## La₄Ge₂As in I4̄2d
r2SCAN meta-GGA results
magnetic moment: 0.60 μB/formula unit

## Fe2Au3Ni3 in P-4m2
vdW-DF-cx results
remark: another spin order may be lower
magnetic moment: 8.00 μB/formula unit

## Sr₄In₃Si in Pmm2
r2SCAN meta-GGA results
magnetic moment: 0.00 μB/formula unit

## ScPt₇ in Fm3̄m
r2SCAN meta-GGA results
magnetic moment: 0.00 μB/formula unit

## AgCuIrF₆ in P4₂nm
r2SCAN meta-GGA results
magnetic moment: 1.00 μB/formula unit

## La4NiN in C2/m
r2SCAN meta-GGA results
magnetic moment: 0.00 μB/formula unit

## Mg₂YCo₂ in I4/mmm
HSE06 hybrid DFT results
remark: another spin order may be lower
magnetic moment: 3.19 μB/formula unit

## FeN (iron mononitride) in I4/mmm
r2SCAN+rVV10 results
magnetic moment: 0.00 μB/formula unit

## Co₃Al in P4/mmm
r2SCAN meta-GGA results
magnetic moment: 4.82 μB/formula unit

## NaScF₄ (sodium tetrafluoroscandate) in I4₁/a
r2SCAN meta-GGA results
magnetic moment: 0.00 μB/formula unit

## Li₂SnSe₃ in Cc
r2SCAN+rVV10 results
magnetic moment: 0.00 μB/formula unit

## Ti₄VS₈ in C2/m
r2SCAN meta-GGA results
magnetic moment: 0.00 μB/formula unit